Calculated properties

Y2O2(SO4) (C2/c) was studied in r²SCAN, where its single-axis rms displacement u_rms (Y, 0 K) equals 0.036 angstrom, its single-axis rms displacement u_rms (S, 0 K) equals 0.040 angstrom and its single-axis rms displacement u_rms (O, 0 K) equals 0.057 angstrom.

Within r²SCAN, delta-NbNi3 is found to have a single-axis rms displacement u_rms (Nb, 0 K) of 0.033 angstrom and a single-axis rms displacement u_rms (Ni, 0 K) of 0.040 angstrom.

Within r²SCAN+rVV10, TlTmTe2 (R-3m, no. 166) is found to have a single-axis rms displacement u_rms (Tl, 0 K) of 0.046 angstrom, a single-axis rms displacement u_rms (Tm, 0 K) of 0.037 angstrom and a single-axis rms displacement u_rms (Te, 0 K) of 0.040 angstrom.

MnRh (Pm-3m) was studied in r²SCAN, where its single-axis rms displacement u_rms (Mn, 0 K) equals 0.042 angstrom and its single-axis rms displacement u_rms (Rh, 0 K) equals 0.036 angstrom.

ScOF (P21/c, no. 14) was studied in r²SCAN, where its single-axis rms displacement u_rms (Sc, 0 K) equals 0.042 angstrom, its single-axis rms displacement u_rms (O, 0 K) equals 0.057 angstrom and its single-axis rms displacement u_rms (F, 0 K) equals 0.062 angstrom.

Within r²SCAN+rVV10, CsAgBr2 (P4/nmm, no. 129) is found to have a single-axis rms displacement u_rms (Cs, 0 K) of 0.054 angstrom, a single-axis rms displacement u_rms (Ag, 0 K) of 0.054 angstrom and a single-axis rms displacement u_rms (Br, 0 K) of 0.060 angstrom.

Within r²SCAN, Y5Pt2O12 (C2/m, no. 12) is found to have a single-axis rms displacement u_rms (Y, 0 K) of 0.035 angstrom, a single-axis rms displacement u_rms (Pt, 0 K) of 0.025 angstrom and a single-axis rms displacement u_rms (O, 0 K) of 0.054 angstrom.

Within r²SCAN+U, denningite-type CuMnTe4O10 is found to have a single-axis rms displacement u_rms (Cu, 0 K) of 0.045 angstrom, a single-axis rms displacement u_rms (Mn, 0 K) of 0.046 angstrom, a single-axis rms displacement u_rms (Te, 0 K) of 0.035 angstrom and a single-axis rms displacement u_rms (O, 0 K) of 0.061 angstrom.

rhombohedral CoZrF6 was studied in r²SCAN+U, where its single-axis rms displacement u_rms (Co, 0 K) equals 0.042 angstrom, its single-axis rms displacement u_rms (Zr, 0 K) equals 0.037 angstrom and its single-axis rms displacement u_rms (F, 0 K) equals 0.070 angstrom.

Ca5Ta4O15 (P-3c1, no. 165) was studied in r²SCAN, where its single-axis rms displacement u_rms (Ca, 0 K) equals 0.049 angstrom, its single-axis rms displacement u_rms (Ta, 0 K) equals 0.026 angstrom and its single-axis rms displacement u_rms (O, 0 K) equals 0.057 angstrom.

monoclinic FePO4·2H2O was studied in r²SCAN+U, where its single-axis rms displacement u_rms (Fe, 0 K) equals 0.041 angstrom, its single-axis rms displacement u_rms (H, 0 K) equals 0.138 angstrom, its single-axis rms displacement u_rms (P, 0 K) equals 0.040 angstrom and its single-axis rms displacement u_rms (O, 0 K) equals 0.063 angstrom.

PtBe5 (F-43m) was studied in r²SCAN, where its single-axis rms displacement u_rms (Pt, 0 K) equals 0.026 angstrom and its single-axis rms displacement u_rms (Be, 0 K) equals 0.063 angstrom.

Within r²SCAN, ZrGe2 (Cmcm, no. 63) is found to have a single-axis rms displacement u_rms (Zr, 0 K) of 0.034 angstrom and a single-axis rms displacement u_rms (Ge, 0 K) of 0.039 angstrom.

Sr2Si2O5(OH)2·H2O (Fdd2, no. 43) was studied in r²SCAN, where its single-axis rms displacement u_rms (Sr, 0 K) equals 0.041 angstrom, its single-axis rms displacement u_rms (H, 0 K) equals 0.125 angstrom, its single-axis rms displacement u_rms (Si, 0 K) equals 0.043 angstrom and its single-axis rms displacement u_rms (O, 0 K) equals 0.062 angstrom.

Mg2TaN3 (C2/c, no. 15) was studied in r²SCAN, where its single-axis rms displacement u_rms (Mg, 0 K) equals 0.049 angstrom, its single-axis rms displacement u_rms (Ta, 0 K) equals 0.026 angstrom and its single-axis rms displacement u_rms (N, 0 K) equals 0.051 angstrom.

Within r²SCAN+rVV10, CsAuO (I4/mmm) is found to have a single-axis rms displacement u_rms (Cs, 0 K) of 0.046 angstrom, a single-axis rms displacement u_rms (Au, 0 K) of 0.038 angstrom and a single-axis rms displacement u_rms (O, 0 K) of 0.062 angstrom.

Sc3S4 (C2/m, no. 12) was studied in r²SCAN, where its single-axis rms displacement u_rms (Sc, 0 K) equals 0.046 angstrom and its single-axis rms displacement u_rms (S, 0 K) equals 0.049 angstrom.

Gd3NbO7 (P-1, no. 2) was studied in r²SCAN, where its single-axis rms displacement u_rms (Gd, 0 K) equals 0.031 angstrom, its single-axis rms displacement u_rms (Nb, 0 K) equals 0.033 angstrom and its single-axis rms displacement u_rms (O, 0 K) equals 0.058 angstrom.

Within r²SCAN+rVV10, AgCuZnSiTe4 (I-4, no. 82) is found to have a single-axis rms displacement u_rms (Ag, 0 K) of 0.050 angstrom, a single-axis rms displacement u_rms (Cu, 0 K) of 0.052 angstrom, a single-axis rms displacement u_rms (Zn, 0 K) of 0.052 angstrom, a single-axis rms displacement u_rms (Si, 0 K) of 0.051 angstrom and a single-axis rms displacement u_rms (Te, 0 K) of 0.040 angstrom.

BaGa2Se4 (Cccm, no. 66) was studied in r²SCAN+rVV10, where its single-axis rms displacement u_rms (Ba, 0 K) equals 0.043 angstrom, its single-axis rms displacement u_rms (Ga, 0 K) equals 0.045 angstrom and its single-axis rms displacement u_rms (Se, 0 K) equals 0.045 angstrom.

Within r²SCAN, Sr2Mn2O4Se (Pnma, no. 62) is found to have a single-axis rms displacement u_rms (Sr, 0 K) of 0.042 angstrom, a single-axis rms displacement u_rms (Mn, 0 K) of 0.042 angstrom, a single-axis rms displacement u_rms (O, 0 K) of 0.056 angstrom and a single-axis rms displacement u_rms (Se, 0 K) of 0.046 angstrom.

RbMnSb (P4/nmm, no. 129) was studied in r²SCAN+rVV10, where its single-axis rms displacement u_rms (Rb, 0 K) equals 0.052 angstrom, its single-axis rms displacement u_rms (Mn, 0 K) equals 0.050 angstrom and its single-axis rms displacement u_rms (Sb, 0 K) equals 0.041 angstrom.

Within r²SCAN, CuScOSe (P4/nmm, no. 129) is found to have a single-axis rms displacement u_rms (Cu, 0 K) of 0.054 angstrom, a single-axis rms displacement u_rms (Sc, 0 K) of 0.045 angstrom, a single-axis rms displacement u_rms (O, 0 K) of 0.054 angstrom and a single-axis rms displacement u_rms (Se, 0 K) of 0.044 angstrom.

SrCu2Ge2 (I4/mmm, no. 139) was studied in r²SCAN, where its single-axis rms displacement u_rms (Sr, 0 K) equals 0.040 angstrom, its single-axis rms displacement u_rms (Cu, 0 K) equals 0.049 angstrom and its single-axis rms displacement u_rms (Ge, 0 K) equals 0.042 angstrom.